First-principles data

| Formula | Space group | Functional | Result |
|---|---|---|---|
| SrCaPCl | P3m1 | r²SCAN+rVV10 | theoretical smallest direct band-gap energy Eg,dir 2.34 eV |
| KO2Y | R-3m | DFT-r2SCAN | ∂Eg/∂p 2.4 meV/GPa; theoretical band-gap deformation potential dE_g/d ln V -0.21 eV; hydrostatic bulk modulus 87.2 GPa |
| AlGaIn2S6 | C2/c | DFT-r2SCAN | atomic volume 23.1 Å^3/atom |
| AlBCu2S4 | I-4 | DFT-r2SCAN | frequency of the highest phonon mode 634 cm^-1; highest zone-centre LO frequency 631 cm^-1; average phonon frequency ⟨ω⟩ 296 cm^-1; Debye characteristic temperature from the first moment of the phonon spectrum 568 K; maximum phonon gap 100 cm^-1; ZPE 55.0 meV/atom |